First-principles data

r²SCAN run on Sr2Ca17 (space group R-3m) finished: unit cell volume (hexagonal axes, 57 atoms) = 2700 Å³, volume per atom = 47.37 Å³
r2SCAN+rVV10 run on Al2TeSe (space group P3m1) finished: volume of the conventional unit cell = 224.5 Å³, number of formula units Z = 2
EAM (force field) run on Mg3Zr4 (space group P63/m) finished: unit-cell volume (Z = 2) = 308.9 Å³
rSCAN run on Hf3Sn (space group Pm-3m) finished: unit cell volume = 86.16 Å³, number of atoms in the cell = 4
PBEsol run on GaCu3 (space group Pm-3m) finished: unit cell volume = 48.23 Å³, number of formula units Z = 1
OFR2 run on Mg2Au2Al (space group C2/m) finished: unit cell volume (10 atoms) = 183.9 Å³
mBEEF run on BaAu2Ga2 (space group I4/mmm) finished: cell volume V = 229.1 Å³, number of formula units Z = 2, volume per atom = 22.91 Å³
CHGNet 0.3.0 (machine-learned potential) run on Mg3Tm (space group Pm-3m) finished: volume of the unit cell = 99.38 Å³, number of formula units Z = 1
rev-vdW-DF2 run on WReTe4 (space group P-6m2) finished: cell volume = 154.2 Å³, number of formula units Z = 1, volume per atom = 25.70 Å³
r2SCAN+rVV10 run on PtGa2SiS6 (space group P42/m) finished: cell volume = 806.4 Å³, number of formula units Z = 4
MACE-MPA-0 (machine-learned potential) run on Al2TeS (space group P4/mmm) finished: conventional cell volume = 87.23 Å³, number of formula units Z = 1
HSEsol run on YHfAg (space group P21/m) finished: conventional cell volume = 137.5 Å³, number of atoms in the cell = 6
r²SCAN run on CuAgAu6 (space group P4/mmm) finished: unit cell volume (Z = 1) = 134.2 Å³
PBE run on LaZnSbO (space group P4/nmm) finished: cell volume = 174.0 Å³, number of atoms in the cell = 8
r²SCAN run on w-BN (space group P63mc) finished: cell volume V = 23.58 Å³, number of atoms in the cell = 4
RPBE run on perovskite KNiF3 (space group Pm-3m) (remark: doubtful) finished: unit cell volume = 69.30 Å³, number of atoms in the cell = 5, volume per atom = 13.86 Å³